Y3Ni4P4 [Immm]; r2SCAN; reflectivity at 450 nm: 40 %; reflectivity at 550 nm: 42 %; reflectivity at 633 nm: 45 %; reflectivity at 650 nm: 45 %
MnPt<sub>2</sub>Zn [P4/mmm, tetragonal]; r2SCAN; reflectivity at 450 nm: 51 %; reflectivity at 550 nm: 54 %; reflectivity at 633 nm: 59 %; reflectivity at 650 nm: 59 %
TiV<sub>3</sub>C<sub>2</sub>As<sub>2</sub> [P3m1, trigonal]; r2SCAN; reflectivity at 450 nm: 40 %; reflectivity at 550 nm: 54 %; reflectivity at 633 nm: 55 %; reflectivity at 650 nm: 56 %
Hf<sub>2</sub>GaGe<sub>3</sub> [Amm2, orthorhombic]; r2SCAN; reflectivity at 450 nm: 54 %; reflectivity at 550 nm: 55 %; reflectivity at 633 nm: 53 %; reflectivity at 650 nm: 52 %
HfZr<sub>2</sub>Al [P4/mmm, tetragonal]; r2SCAN; reflectivity at 450 nm: 59 %; reflectivity at 550 nm: 59 %; reflectivity at 633 nm: 55 %; reflectivity at 650 nm: 56 %
La<sub>3</sub>Al [Pmmn, orthorhombic]; r2SCAN; reflectivity at 450 nm: 66 %; reflectivity at 550 nm: 67 %; reflectivity at 633 nm: 65 %; reflectivity at 650 nm: 65 %
YScPdAu [Amm2, orthorhombic]; r2SCAN; reflectivity at 450 nm: 43 %; reflectivity at 550 nm: 53 %; reflectivity at 633 nm: 54 %; reflectivity at 650 nm: 54 %
Ca<sub>3</sub>PdPt<sub>2</sub> [Cmmm, orthorhombic]; r2SCAN; reflectivity at 450 nm: 57 %; reflectivity at 550 nm: 68 %; reflectivity at 633 nm: 73 %; reflectivity at 650 nm: 73 %